Computed values

1. chalcopyrite BeGeP2(101) surface, outermost layer half a layer of P, subsurface Be: r2SCAN energy of the lowest unoccupied surface state below the CBM 0.23 eV, scalar surface stress ½ Tr f (positive if tensile) 3.1 N/m
2. Y2ScCrS6 [P21/c], (10-1) surface, ending in S over S and S: r2SCAN energy of the lowest unoccupied surface state below the CBM 0.18 eV, scalar surface stress ½ Tr f (positive if tensile) 1.1 N/m